Calculated properties

Calculations on Sb$_{2}$InSe$_{4}$Cl (#2) with PET-OMAD-S (machine-learned potential) yield a cell volume of 196.6 Å³, a number of atoms in the cell of 8 and a volume per atom of 24.58 Å³. With r²SCAN, we obtain for FeO$_{2}$ (#2) a cell volume of 105.6 Å³, a number of atoms in the cell of 12 and a volume per atom of 8.800 Å³. Calculations on Cd$_{2}$O(OH)F (#12) with r2SCAN+rVV10 yield a cell volume (24 atoms) of 305.5 Å³. With PET-OMAD-S (machine-learned potential), we obtain for InGa$_{4}$Sb$_{5}$ (#160) a cell volume (hexagonal axes) of 891.3 Å³ and a number of formula units Z of 3. Calculations on Cs$_{2}$Se (#43) with r²SCAN yield a cell volume (24 atoms) of 1158 Å³. Calculations on Cu$_{3}$Sn (#221) with HSE yield a cell volume (Z = 1) of 57.89 Å³ and a volume per atom of 14.47 Å³. With GGA-PBEsol, we obtain for NaSc3Ti5V6N15 (C2) a cell volume of 561.6 Å³ and a number of atoms in the cell of 60. With r2SCAN+rVV10, we obtain for RbAg$_{5}$S$_{3}$ (#125) a cell volume (18 atoms) of 369.5 Å³. With r2SCAN+D3(BJ), we obtain for HfPtO$_{4}$ (#109) a cell volume (Z = 4) of 280.6 Å³. Calculations on Ba$_{2}$ZrTiO$_{6}$ (#123) with PET-OMAD-S (machine-learned potential) yield a cell volume of 135.7 Å³ and a number of formula units Z of 1. With r2SCAN+rVV10, we obtain for TmCoC (#131) a cell volume of 86.46 Å³, a number of atoms in the cell of 6 and a volume per atom of 14.41 Å³. With GGA-PBEsol, we obtain for K4SeSO6 (P3m1) a cell volume of 220.3 Å³, a number of atoms in the cell of 12 and a volume per atom of 18.36 Å³. Calculations on LaSbS$_{2}$Br$_{2}$ (#14) with r2SCANh yield a cell volume (Z = 8) of 1427 Å³. Calculations on Ba$_{2}$PbSiSe$_{6}$ (#5) with HSE yield a cell volume of 638.2 Å³, a number of atoms in the cell of 20 and a volume per atom of 31.91 Å³. Calculations on Ge$_{2}$Si$_{3}$ (#44) with DFT-LDA yield a cell volume (20 atoms) of 407.7 Å³. With r²SCAN, we obtain for LiAlSi$_{2}$O$_{6}$ (#5) a cell volume of 254.6 Å³ and a number of formula units Z of 2. Calculations on Ba2Sr2MoRuO8 (Amm2) with PET-OMat-S (machine-learned potential) yield a cell volume (Z = 2) of 422.5 Å³ and a volume per atom of 15.09 Å³. With PET-MAD-S 1.6 (machine-learned potential), we obtain for Ba$_{3}$Sr (#12) a cell volume of 1015 Å³ and a number of formula units Z of 4. Calculations on Li5AgHg3Sb4 (P-42m) with r2SCAN+rVV10 yield a cell volume of 287.0 Å³ and a number of atoms in the cell of 13. Calculations on TiPt$_{5}$ (#10) with GGA-PBEsol yield a cell volume of 89.26 Å³, a number of formula units Z of 1 and a volume per atom of 14.88 Å³. Calculations on Sr$_{2}$AlNbO$_{6}$ (#123) with r²SCAN yield a cell volume (Z = 1) of 120.5 Å³. With HSE, we obtain for TiNF (#59) a cell volume of 75.96 Å³ and a number of atoms in the cell of 6. Calculations on W$_{8}$AlGe (#65) with GGA-PBE yield a cell volume (Z = 2) of 318.6 Å³. With MACE-MPA-0 (machine-learned potential), we obtain for Sc$_{4}$InGeC$_{2}$ (#187) a cell volume of 141.7 Å³ and a number of atoms in the cell of 8.